We ran PBEsol on BaSrH3Br (space group C2/m) and found that its unit cell volume (24 atoms) is 456.0 Å³ and its volume per atom is 19.00 Å³.